compound; symmetry; system; theory; remark; result
trigonal Co2AlSi2(01-11)/tetragonal BaWO4(001) interface; -; -; r2SCAN+rVV10; -; "shortest film–substrate distance 1.84 Å; interface dipole 1.80 eV"
Sc2Pd9In; P4/mmm; -; r2SCAN; -; "average Bader charge of Sc 1.66 e; average Bader charge of Pd -0.46 e; average Bader charge of In 0.83 e"
WRhNi2; I4/mmm; -1.5% biaxial strain parallel to (100); MN15-L; doubtful: the average over energy may be far from the value at the Fermi level itself, and can even change the other way; mean density of states in a window of roughly ±0.2 eV centred on EF 0.647 states/eV per atom
RhGa3; P4_2/mnm; electron carriers; r2SCAN with spin–orbit coupling; The undoped crystal's own electrons and holes change the coefficient by 10 μV/K or more up to 10²¹ per cm³ at 300 K, up to 10²¹ at 600 K and up to 10²¹ at 900 K, and the second set's often at heavier doping and lower temperature too. Those values, of which some even have their sign reversed, hang on the overlap, and on giving electrons and holes the same relaxation time. HSE06 gives these bands no gap; "absolute Seebeck coefficient S(T = 900 K) at doping level N = 1e+18 cm⁻³ -11 μV K⁻¹; absolute Seebeck coefficient S(T = 900 K) at doping level N = 1e+19 cm⁻³ -11 μV K⁻¹; absolute Seebeck coefficient S(T = 900 K) at doping level N = 1e+20 cm⁻³ -13 μV K⁻¹; absolute Seebeck coefficient S(T = 900 K) at doping level N = 1e+21 cm⁻³ -34 μV K⁻¹"